Computed values

At the r2SCAN+rVV10 level, CrO2(100) grown on Dy2O3(110) (remark: this method failed a lab check: work of separation) shows an ideal work of separation (W_sep) of 1.32 J m⁻².
According to r2SCAN+rVV10, Sn(101) grown on TaVO5(010) (remark: this method failed a lab check: work of separation) has an ideal work of separation (W_sep) of 0.60 J m⁻².
At the r2SCAN+rVV10 level, Co2Si(101) grown on Pb2ZrTiO6(100) [perovskite (110)] (remark: this method failed a lab check: work of separation) shows an ideal work of separation (W_sep) of 1.87 J m⁻².
According to r2SCAN+rVV10, Mg3Sb2(10-11) grown on Rb2S(111) has an ideal work of separation (W_sep) of 0.61 J m⁻², a smallest cross-interface atomic separation of 2.40 Å and an interface dipole of 2.08 eV.
At the r2SCAN+rVV10 level, YPt3(100) grown on HoTl(100) shows an ideal work of separation (W_sep) of 5.15 J m⁻², a smallest cross-interface atomic separation of 2.68 Å and a ΔΦ (YPt3 relative to HoTl) of 1.74 eV.
At the r2SCAN+rVV10 level, TaB2(10-12) grown on AuSn(10-11) shows an ideal work of separation (W_sep) of 2.87 J m⁻² and a smallest cross-interface atomic separation of 2.16 Å.
At the r2SCAN+rVV10 level, P6322 Ni3N(0001) on Pnma CoB(110) shows an ideal work of separation (W_sep) of 4.49 J m⁻², a smallest cross-interface atomic separation of 1.89 Å and a ΔΦ (Ni3N relative to CoB) of -0.0867 eV.
According to r2SCAN+rVV10, CdTe(110) grown on Sr4As2O(001) has an ideal work of separation (W_sep) of 0.490 J m⁻², a smallest cross-interface atomic separation of 2.73 Å and an interface dipole of 1.35 eV.
At the r2SCAN+rVV10 level, PbClF(001) grown on MgF2(100) shows an ideal work of separation (W_sep) of 0.202 J m⁻², a smallest cross-interface atomic separation of 2.74 Å and an interface dipole of -0.184 eV.
At the r2SCAN+rVV10 level, I4/mmm HfH2(101) on Pmc21 AlGaN2(100) [wurtzite (11-20)] (remark: this method failed a lab check: work of separation) shows an ideal work of separation (W_sep) of 1.96 J m⁻².
At the r2SCAN+rVV10 level, Bi(0001) grown on HoS(100) shows an ideal work of separation (W_sep) of 0.80 J m⁻², a smallest cross-interface atomic separation of 3.22 Å and a ΔΦ (Bi relative to HoS) of 1.79 eV.
At the r2SCAN+rVV10 level, TiTc(111) grown on WC(10-11) shows an ideal work of separation (W_sep) of 5.49 J m⁻², a smallest cross-interface atomic separation of 2.06 Å and a ΔΦ (TiTc relative to WC) of 0.0598 eV.
According to r2SCAN+rVV10, hexagonal BN(0001) grown on PbS(100) has an ideal work of separation (W_sep) of 0.371 J m⁻², a smallest cross-interface atomic separation of 3.45 Å and an interface dipole of -0.249 eV.
According to r2SCAN+rVV10, the Cu3Au(111)/Zr-terminated SrZrO3(101) interface (remark: this method failed a lab check: a work of adhesion's change between two substrates) has a separation work of 1.20 J m⁻², an adhesion work (no more than twice the surface energy of the metal) of 1.20 J m⁻² and a contact angle (CA) of 105 °.
At the r2SCAN+rVV10 level, Nb2O5(100) grown on CuInSe2(101) shows an ideal work of separation (W_sep) of 0.357 J m⁻², a smallest cross-interface atomic separation of 2.21 Å and an interface dipole of 0.00762 eV.
At the r2SCAN+rVV10 level, R-3m Al4C3(0001) on F-43m BP(111)B shows an ideal work of separation (W_sep) of 2.10 J m⁻², a smallest cross-interface atomic separation of 1.62 Å and an interface dipole of -3.06 eV.
According to r2SCAN+rVV10, La2SiO5(100) grown on BaSiF6(10-10) has an ideal work of separation (W_sep) of 0.58 J m⁻², a smallest cross-interface atomic separation of 2.62 Å and an interface dipole of -1.07 eV.
According to r2SCAN+rVV10, the Be(0001)/CoSi(001) interface has a separation work of 3.06 J m⁻², an adhesion work (no more than twice the surface energy of the metal) of 3.06 J m⁻², a contact angle (CA) of 58 ° and an interfacial distance of 1.74 Å.
According to r2SCAN+rVV10, Mo3Ge(111) grown on Pd3P2S8(0001) (remark: this method failed a lab check: work of separation) has an ideal work of separation (W_sep) of 2.32 J m⁻².
At the r2SCAN+rVV10 level, cubic C(100) grown on Ge(100) shows an ideal work of separation (W_sep) of 3.42 J m⁻² and a smallest cross-interface atomic separation of 1.96 Å.
At the r2SCAN+rVV10 level, P63/mmc Ru(10-11) on P63mc ZnO(10-10) (remark: this method failed a lab check: work of separation) shows an ideal work of separation (W_sep) of 1.96 J m⁻².
At the r2SCAN+rVV10 level, Pnma Ca2Si(100) on I-42d CuBS2(103) shows an ideal work of separation (W_sep) of 1.51 J m⁻², a smallest cross-interface atomic separation of 2.19 Å and an interface dipole of -1.67 eV.
At the r2SCAN+rVV10 level, ThCl4(001) grown on YNiSb(100) shows an ideal work of separation (W_sep) of 0.789 J m⁻², a smallest cross-interface atomic separation of 2.22 Å and an interface dipole of 0.347 eV.
At the r2SCAN+rVV10 level, hexagonal MoS2(0001) grown on La2Si2O7(011) shows an ideal work of separation (W_sep) of 0.343 J m⁻², a smallest cross-interface atomic separation of 3.15 Å and an interface dipole of 0.692 eV.
At the r2SCAN+rVV10 level, CaZnF4(001) grown on Gd2Ti2O7(100) shows an ideal work of separation (W_sep) of 1.18 J m⁻², a smallest cross-interface atomic separation of 1.87 Å and an interface dipole of 0.167 eV.
At the r2SCAN+rVV10 level, the Ni(111)/Li2O(110) interface (remark: this method failed a lab check: a work of adhesion's change between two substrates) shows a separation work of 1.27 J m⁻², an adhesion work (no more than twice the surface energy of the metal) of 1.27 J m⁻² and a contact angle (CA) of 119 °.
At the r2SCAN+rVV10 level, I4/mmm La2BiO2(101) on Cmcm ZrSi(010) shows an ideal work of separation (W_sep) of 1.33 J m⁻², a smallest cross-interface atomic separation of 2.64 Å and a ΔΦ (La2BiO2 relative to ZrSi) of -1.23 eV.
At the r2SCAN+rVV10 level, K3As(0001) grown on Li2PdO2(011) shows an ideal work of separation (W_sep) of 0.62 J m⁻², a smallest cross-interface atomic separation of 2.69 Å and an interface dipole of -0.46 eV.
According to r2SCAN+rVV10, Nb3S4(10-10) grown on fcc Co(110) has an ideal work of separation (W_sep) of 2.18 J m⁻², a smallest cross-interface atomic separation of 2.49 Å and a ΔΦ (Nb3S4 relative to Co) of -0.873 eV.
According to r2SCAN+rVV10, Zr5Te4(110) grown on RuAl(100) has an ideal work of separation (W_sep) of 3.08 J m⁻², a smallest cross-interface atomic separation of 2.52 Å and a ΔΦ (Zr5Te4 relative to RuAl) of -0.925 eV.
At the r2SCAN+rVV10 level, V(110) grown on MgSc2S4(100), coincidence cell 2 (remark: this method failed a lab check: work of separation) shows an ideal work of separation (W_sep) of 2.22 J m⁻².
At the r2SCAN+rVV10 level, LaYO3(110) grown on NiPS3(001) shows an ideal work of separation (W_sep) of 0.37 J m⁻², a smallest cross-interface atomic separation of 3.23 Å and an interface dipole of -0.64 eV.